DFT results

Compound, Symmetry, Method, Remark, Result
KNdPdO3, C2/m, r2SCAN + spin-orbit coupling, "The undoped crystal's own electrons and holes change the coefficient by 10 μV/K or more up to 10¹⁸ per cm³ at 600 K and up to 10²⁰ at 900 K, and the second set's often at heavier doping and lower temperature too. Those values, of which some even have their sign reversed, hang on the gap, and on giving electrons and holes the same relaxation time. r2SCAN usually makes a gap too narrow. In the DFT code and without spin-orbit coupling, HSE06 gives these bands a gap of 2.35 eV", thermopower of the undoped material at 600 K assuming DOS-proportional scattering -750 μV K⁻¹; thermopower of the undoped material at 900 K assuming DOS-proportional scattering -524 μV K⁻¹
Ag₂CdSiSe₄, I4̄2m, r2SCAN + spin-orbit coupling, "The undoped crystal's own electrons and holes change the coefficient by 10 μV/K or more up to 10¹⁹ per cm³ at 900 K, and the second set's often at heavier doping and lower temperature too. Those values hang on the gap, and on giving electrons and holes the same relaxation time. r2SCAN usually makes a gap too narrow. HSE06 gives these bands a gap of 1.40 eV", thermopower of the undoped material at 600 K assuming DOS-proportional scattering -644 μV K⁻¹; thermopower of the undoped material at 900 K assuming DOS-proportional scattering -413 μV K⁻¹
Ga₃PTe₃, Cm, HSE06 + spin-orbit coupling, -, thermopower of the undoped material at 300 K assuming DOS-proportional scattering -613 μV K⁻¹; thermopower of the undoped material at 600 K assuming DOS-proportional scattering -308 μV K⁻¹; thermopower of the undoped material at 900 K assuming DOS-proportional scattering -207 μV K⁻¹
Ag5BiSe4, Immm, r2SCAN + spin-orbit coupling, "The undoped crystal's own electrons and holes change the coefficient by 10 μV/K or more up to 10¹⁹ per cm³ at 300 K, up to 10²⁰ at 600 K and up to 10²⁰ at 900 K, and the second set's often at heavier doping and lower temperature too. Those values, of which some even have their sign reversed, hang on the gap, and on giving electrons and holes the same relaxation time. r2SCAN usually makes a gap too narrow. HSE06 gives these bands a gap of 0.43 eV", thermopower of the undoped material at 300 K assuming DOS-proportional scattering -131 μV K⁻¹; thermopower of the undoped material at 600 K assuming DOS-proportional scattering -93 μV K⁻¹; thermopower of the undoped material at 900 K assuming DOS-proportional scattering -64 μV K⁻¹
Cu2InAlSeS3, P1, r2SCAN + spin-orbit coupling, "The undoped crystal's own electrons and holes change the coefficient by 10 μV/K or more up to 10¹⁸ per cm³ at 900 K, and the second set's often at heavier doping and lower temperature too. Those values hang on the gap, and on giving electrons and holes the same relaxation time. r2SCAN usually makes a gap too narrow. HSE06 gives these bands a gap of 1.87 eV", thermopower of the undoped material at 600 K assuming DOS-proportional scattering -836 μV K⁻¹; thermopower of the undoped material at 900 K assuming DOS-proportional scattering -538 μV K⁻¹
TiRhAs, F4̄3m, r2SCAN + spin-orbit coupling, "The undoped crystal's own electrons and holes change the coefficient by 10 μV/K or more up to 10¹⁸ per cm³ at 900 K, and the second set's often at heavier doping and lower temperature too. Those values hang on the gap, and on giving electrons and holes the same relaxation time. r2SCAN usually makes a gap too narrow. HSE06 gives these bands a gap of 1.59 eV", thermopower of the undoped material at 600 K assuming DOS-proportional scattering -225 μV K⁻¹; thermopower of the undoped material at 900 K assuming DOS-proportional scattering -38 μV K⁻¹
rhombohedral BaBiO3, R-3, r2SCAN + spin-orbit coupling, "The undoped crystal's own electrons and holes change the coefficient by 10 μV/K or more up to 10¹⁸ per cm³ at 300 K, up to 10²⁰ at 600 K and up to 10²⁰ at 900 K, and the second set's often at heavier doping and lower temperature too. Those values, of which some even have their sign reversed, hang on the gap, and on giving electrons and holes the same relaxation time. r2SCAN usually makes a gap too narrow. HSE06 gives these bands a gap of 0.67 eV", thermopower of the undoped material at 300 K assuming DOS-proportional scattering -489 μV K⁻¹; thermopower of the undoped material at 600 K assuming DOS-proportional scattering -258 μV K⁻¹; thermopower of the undoped material at 900 K assuming DOS-proportional scattering -181 μV K⁻¹
Mg2HfTiN4, P2/m, HSE06 + spin-orbit coupling, -, thermopower of the undoped material at 900 K assuming DOS-proportional scattering -323 μV K⁻¹
Li₂BaMg₂Ge₂, R3̄m, r2SCAN + spin-orbit coupling, "The undoped crystal's own electrons and holes change the coefficient by 10 μV/K or more up to 10²⁰ per cm³ at 300 K, up to 10²⁰ at 600 K and up to 10²⁰ at 900 K, and the second set's often at heavier doping and lower temperature too. Those values, of which some even have their sign reversed, hang on the overlap, and on giving electrons and holes the same relaxation time. r2SCAN can close a real gap. HSE06 gives these bands no gap", thermopower of the undoped material at 300 K assuming DOS-proportional scattering -16 μV K⁻¹; thermopower of the undoped material at 600 K assuming DOS-proportional scattering -16 μV K⁻¹; thermopower of the undoped material at 900 K assuming DOS-proportional scattering -17 μV K⁻¹
AuAsO3, C2/m, HSE06 + spin-orbit coupling, -, thermopower of the undoped material at 300 K assuming DOS-proportional scattering -447 μV K⁻¹; thermopower of the undoped material at 600 K assuming DOS-proportional scattering -263 μV K⁻¹; thermopower of the undoped material at 900 K assuming DOS-proportional scattering -201 μV K⁻¹
NdSeF, P4/nmm, r2SCAN + spin-orbit coupling, -, thermopower of the undoped material at 600 K assuming DOS-proportional scattering -636 μV K⁻¹; thermopower of the undoped material at 900 K assuming DOS-proportional scattering -512 μV K⁻¹
BaCu₄S₃, Cmcm, HSE06 + spin-orbit coupling, -, thermopower of the undoped material at 600 K assuming DOS-proportional scattering -460 μV K⁻¹; thermopower of the undoped material at 900 K assuming DOS-proportional scattering -330 μV K⁻¹
Ge₃Te₂Se, Pmmn, HSE06 + spin-orbit coupling, -, thermopower of the undoped material at 900 K assuming DOS-proportional scattering 250 μV K⁻¹
GaSe₂, P1, r2SCAN + spin-orbit coupling, "The undoped crystal's own electrons and holes change the coefficient by 10 μV/K or more up to 10¹⁸ per cm³ at 900 K, and the second set's often at heavier doping and lower temperature too. Those values hang on the gap, and on giving electrons and holes the same relaxation time. r2SCAN usually makes a gap too narrow. HSE06 gives these bands a gap of 1.57 eV", thermopower of the undoped material at 600 K assuming DOS-proportional scattering -779 μV K⁻¹; thermopower of the undoped material at 900 K assuming DOS-proportional scattering -521 μV K⁻¹
bismuth oxyselenide (Bi₂O₂Se), I4/mmm, HSE06 + spin-orbit coupling, -, thermopower of the undoped material at 600 K assuming DOS-proportional scattering -658 μV K⁻¹; thermopower of the undoped material at 900 K assuming DOS-proportional scattering -427 μV K⁻¹
CuSbS3, R-3, HSE06 + spin-orbit coupling, -, thermopower of the undoped material at 600 K assuming DOS-proportional scattering -678 μV K⁻¹; thermopower of the undoped material at 900 K assuming DOS-proportional scattering -439 μV K⁻¹